* Fe<sub>2</sub>CoPd (Pmmm): DFT (PBEsol) conventional cell volume (Z = 1) 48.74 Å³, volume per atom 12.19 Å³
* Ra<sub>3</sub>Sr<sub>2</sub>Fe<sub>3</sub>O<sub>12</sub> (R3): r²SCAN+U conventional cell volume (hexagonal axes, 60 atoms) 877.2 Å³, volume per atom 14.62 Å³
* In<sub>2</sub>Al<sub>2</sub>N<sub>3</sub>Sb (Pm): r2SCAN meta-GGA conventional cell volume 133.0 Å³, number of formula units Z 1
* TiO<sub>2</sub> (P6<sub>3</sub>/mmc): LAK conventional cell volume (Z = 4) 297.3 Å³, volume per atom 24.77 Å³
* CsVN<sub>2</sub> (Fd-3m): vdW-DF-cx conventional cell volume (32 atoms) 576.3 Å³
* AcRhBr (R-3m): r²SCAN+rVV10 conventional cell volume (hexagonal axes) 545.6 Å³, number of atoms in the cell 18
* Mg3Hg3S4Se2 (Cm): SevenNet-l3i5 (machine-learned potential) conventional cell volume 545.5 Å³, number of formula units Z 2
* NbWTiC<sub>3</sub> (Cm): DFT (PBEsol) conventional cell volume 128.7 Å³, number of formula units Z 2, volume per atom 10.72 Å³
* Cs<sub>2</sub>SiF<sub>6</sub> (Fm-3m): r2SCAN meta-GGA conventional cell volume 701.6 Å³, number of formula units Z 4
* MnGaB (Cmmm): SG4 conventional cell volume (12 atoms) 128.5 Å³, volume per atom 10.71 Å³
* PtPdGe2 (Pmc21): PET-OMAD-S (machine-learned potential) conventional cell volume (Z = 2) 128.0 Å³, volume per atom 16.00 Å³
* TiSn<sub>3</sub>S<sub>6</sub>Se<sub>2</sub> (C2): DFT-LDA conventional cell volume 534.7 Å³, number of atoms in the cell 24
* CaNi<sub>2</sub>Sb<sub>2</sub> (I4/mmm): BEEF-vdW conventional cell volume (Z = 2) 210.7 Å³
* GaP<sub>3</sub>N<sub>6</sub> (Pna2<sub>1</sub>): r²SCAN+rVV10 conventional cell volume 441.6 Å³, number of atoms in the cell 40
* Ba<sub>2</sub>Rh<sub>2</sub>Sn<sub>2</sub>N (C2/m): r2SCAN meta-GGA conventional cell volume 359.0 Å³, number of atoms in the cell 14, volume per atom 25.64 Å³
* Ti<sub>4</sub>W<sub>5</sub> (P-3m1): DFT (PBEsol) conventional cell volume 140.4 Å³, number of formula units Z 1